wurtzite GaP (space group P63mc) by r²SCAN → temperature coefficient of the valence band edge at room temperature (fixed lattice) 0.12 meV/K, shift of the valence band top due to zero-point vibrations in a fixed cell 26 meV, phonon-induced shift of the valence band top at room temperature in a fixed cell 50 meV
HfGeVO6 (space group P42nm) by r2SCAN+U → bulk modulus divided by modulus of rigidity 1.95, longitudinal sound velocity vL 7.55 km s⁻¹, sound velocity vT (shear mode) 4.17 km s⁻¹, average acoustic velocity 4.65 km s⁻¹, θD 631 K, κph,min 1.8 W/mK